Within r²SCAN, hexagonal Zr3Ni2IrAl3 in P-62m is found to have a cell volume (9 atoms) of 148.3 Å³.

Within r²SCAN, Ti4Si2N7 in P-3m1 is found to have a unit-cell volume (13 atoms) of 129.7 Å³.

Within r2SCAN+rVV10, rhombohedral mercurous perrhenate in R-3 is found to have a cell volume V (hexagonal axes) of 672.8 Å³, a number of formula units Z of 6 and a volume per atom of 18.69 Å³.

monoclinic lead monosulfide in C2/m was studied in r²SCAN, where its volume of the unit cell (56 atoms) equals 1593 Å³.